DFT results

Task: estimate the r2SCAN+rVV10 result for Rb2SiSeS2 in C2/m.
Answer: unit cell volume (24 atoms) 733.0 Å³

Q: What does r2SCAN+U give for Cu2AsO4 in No. 2?
A: The volume of the unit cell is 353.1 Å³ and the number of atoms in the cell is 28.

Q: What does PBEsol give for NaRhO2 in R3m?
A: The volume of the unit cell (hexagonal axes, 12 atoms) is 132.3 Å³.

Task: estimate the r2SCAN+rVV10 result for TaRuSe4 in Pmn21.
Answer: cell volume (24 atoms) 517.0 Å³ and volume per atom 21.54 Å³

Task: estimate the MACE-MPA-0 (machine-learned potential) result for magnesium cadmium mercury phosphide (MgCdHg4P4) in No. 12.
Answer: unit cell volume 462.5 Å³ and number of formula units Z 2

Task: estimate the r2SCAN+rVV10 result for lead fluoride (PbF2) in No. 194.
Answer: unit cell volume (Z = 2) 87.48 Å³

Q: What does r2SCAN+D3(BJ) give for the Hf-Nb-In compound HfNbIn in No. 107?
A: The volume of the unit cell (6 atoms) is 120.7 Å³.

Task: estimate the PBE result for In2SbAs in No. 115.
Answer: unit cell volume (4 atoms) 132.1 Å³ and volume per atom 33.02 Å³

Task: estimate the optB88-vdW result for WPt in P4/mmm.
Answer: unit-cell volume 31.29 Å³ and number of formula units Z 1

Task: estimate the r²SCAN result for Ca2Mg(CO3)3 in No. 62.
Answer: cell volume V 711.6 Å³, number of formula units Z 4 and volume per atom 11.86 Å³

Task: estimate the PBEsol result for MgZnSi2P4O16 in No. 12.
Answer: volume of the conventional unit cell 490.1 Å³ and number of formula units Z 2

Q: What does HISS give for iron cobalt boride (Fe3CoB2) in No. 42?
A: The volume of the unit cell is 228.4 Å³, the number of formula units Z is 4 and the volume per atom is 9.515 Å³.